Computed values

According to r²SCAN+rVV10 shifted to the HSE06 gap, KBaSbS4 (P21/m) has a photon energy hν at the 1 per micron onset of direct absorption of 3.01 eV, a computed E_onset − Eg of 0.07 eV, a photon energy hν at the 10 per micron onset of direct absorption of 3.52 eV, an α_direct at λ = 589 nm of 0.00 per μm and a maximum theoretical PV efficiency for a 0.5-micrometer-thick absorber (direct absorption only) of 4.4 %.
According to r²SCAN+U shifted to the HSE06 gap, K3MoF8 (C2/c) has a photon energy hν at the 1 per micron onset of direct absorption of 6.09 eV, a computed E_onset − Eg of 2.35 eV, a photon energy hν at the 10 per micron onset of direct absorption of 6.92 eV, an α_direct at λ = 589 nm of 0.00 per μm and a maximum theoretical PV efficiency for a 0.5-micrometer-thick absorber (direct absorption only) of 0.0 %.
According to r²SCAN+U shifted to the HSE06 gap, K2NaCeCl6 (P21/c) has a photon energy hν at the 1 per micron onset of direct absorption of 6.33 eV, a computed E_onset − Eg of 1.47 eV, a photon energy hν at the 10 per micron onset of direct absorption of 7.97 eV, an α_direct at λ = 589 nm of 0.00 per μm and a maximum theoretical PV efficiency for a 0.5-micrometer-thick absorber (direct absorption only) of 0.0 %.
At the r²SCAN+rVV10 shifted to the HSE06 gap level, C12H14B2F8N2 (P21/c) shows a photon energy hν at the 1 per micron onset of direct absorption of 4.03 eV, a computed E_onset − Eg of 0.00 eV, a photon energy hν at the 10 per micron onset of direct absorption of 4.04 eV, an α_direct at λ = 589 nm of 0.00 per μm and a maximum theoretical PV efficiency for a 0.5-micrometer-thick absorber (direct absorption only) of 0.0 %.
According to r²SCAN shifted to the HSE06 gap, EuMoO4F (P21/c) has a photon energy hν at the 1 per micron onset of direct absorption of 3.68 eV, a computed E_onset − Eg of 0.09 eV, a photon energy hν at the 10 per micron onset of direct absorption of 3.83 eV, an α_direct at λ = 589 nm of 0.00 per μm and a maximum theoretical PV efficiency for a 0.5-micrometer-thick absorber (direct absorption only) of 0.6 %.
According to r²SCAN shifted to the HSE06 gap, BiMgTaO5 (P21/c) has a photon energy hν at the 1 per micron onset of direct absorption of 4.98 eV, a computed E_onset − Eg of 0.14 eV, a photon energy hν at the 10 per micron onset of direct absorption of 5.27 eV, an α_direct at λ = 589 nm of 0.00 per μm and a maximum theoretical PV efficiency for a 0.5-micrometer-thick absorber (direct absorption only) of 0.0 %.
According to r²SCAN shifted to the HSE06 gap, TlAg2RhF6 (R-3) has a photon energy hν at the 1 per micron onset of direct absorption of 3.99 eV, a computed E_onset − Eg of 0.52 eV, a photon energy hν at the 10 per micron onset of direct absorption of 4.41 eV, an α_direct at λ = 589 nm of 0.00 per μm and a maximum theoretical PV efficiency for a 0.5-micrometer-thick absorber (direct absorption only) of 0.0 %.
According to r²SCAN shifted to the HSE06 gap, gadolinium pyrosilicate (P21/c) has a photon energy hν at the 1 per micron onset of direct absorption of 6.70 eV, a computed E_onset − Eg of 0.21 eV, a photon energy hν at the 10 per micron onset of direct absorption of 6.92 eV, an α_direct at λ = 589 nm of 0.00 per μm and a maximum theoretical PV efficiency for a 0.5-micrometer-thick absorber (direct absorption only) of 0.0 %.
At the r²SCAN shifted to the HSE06 gap level, CaHClF2 (P21/m) shows a photon energy hν at the 1 per micron onset of direct absorption of 7.75 eV, a computed E_onset − Eg of 0.49 eV, a photon energy hν at the 10 per micron onset of direct absorption of 7.91 eV, an α_direct at λ = 589 nm of 0.00 per μm and a maximum theoretical PV efficiency for a 0.5-micrometer-thick absorber (direct absorption only) of 0.0 %.
At the r²SCAN+rVV10 shifted to the HSE06 gap level, C14H20N2O4 (C2/c) shows a photon energy hν at the 1 per micron onset of direct absorption of 4.36 eV, a computed E_onset − Eg of 0.03 eV, a photon energy hν at the 10 per micron onset of direct absorption of 4.60 eV, an α_direct at λ = 589 nm of 0.00 per μm and a maximum theoretical PV efficiency for a 0.5-micrometer-thick absorber (direct absorption only) of 0.0 %.
At the r²SCAN+rVV10 shifted to the HSE06 gap level, Pb2(HF2)(PF6)F2 (P-1) shows a photon energy hν at the 1 per micron onset of direct absorption of 7.23 eV, a computed E_onset − Eg of 0.26 eV, a photon energy hν at the 10 per micron onset of direct absorption of 7.41 eV, an α_direct at λ = 589 nm of 0.00 per μm and a maximum theoretical PV efficiency for a 0.5-micrometer-thick absorber (direct absorption only) of 0.0 %.
According to r²SCAN+rVV10 shifted to the HSE06 gap, (PH4)(HI2) (Cm) has a photon energy hν at the 1 per micron onset of direct absorption of 4.52 eV, a computed E_onset − Eg of 0.01 eV, a photon energy hν at the 10 per micron onset of direct absorption of 4.62 eV, an α_direct at λ = 589 nm of 0.00 per μm and a maximum theoretical PV efficiency for a 0.5-micrometer-thick absorber (direct absorption only) of 0.0 %.
According to r²SCAN shifted to the HSE06 gap, CsAcTiO4 (P21/m) has a photon energy hν at the 1 per micron onset of direct absorption of 5.94 eV, a computed E_onset − Eg of 0.37 eV, a photon energy hν at the 10 per micron onset of direct absorption of 6.16 eV, an α_direct at λ = 589 nm of 0.00 per μm and a maximum theoretical PV efficiency for a 0.5-micrometer-thick absorber (direct absorption only) of 0.0 %.
At the r²SCAN+rVV10 shifted to the HSE06 gap level, Mg(NH3)(H5BN)2 (P21/c) shows a photon energy hν at the 1 per micron onset of direct absorption of 6.73 eV, a computed E_onset − Eg of 0.14 eV, a photon energy hν at the 10 per micron onset of direct absorption of 7.66 eV, an α_direct at λ = 589 nm of 0.00 per μm and a maximum theoretical PV efficiency for a 0.5-micrometer-thick absorber (direct absorption only) of 0.0 %.
According to r²SCAN shifted to the HSE06 gap, scheelite-type holmium orthovanadate (remark: 4f levels left out) has a photon energy hν at the 1 per micron onset of direct absorption of 4.47 eV, a computed E_onset − Eg of 0.15 eV, a photon energy hν at the 10 per micron onset of direct absorption of 4.76 eV, an α_direct at λ = 589 nm of 0.00 per μm and a maximum theoretical PV efficiency for a 0.5-micrometer-thick absorber (direct absorption only) of 0.0 %.
At the r²SCAN shifted to the HSE06 gap level, samarium oxysulfide (P-3m1) (remark: 4f levels left out) shows a photon energy hν at the 1 per micron onset of direct absorption of 4.77 eV, a computed E_onset − Eg of 0.79 eV, a photon energy hν at the 10 per micron onset of direct absorption of 5.25 eV, an α_direct at λ = 589 nm of 0.00 per μm and a maximum theoretical PV efficiency for a 0.5-micrometer-thick absorber (direct absorption only) of 0.0 %.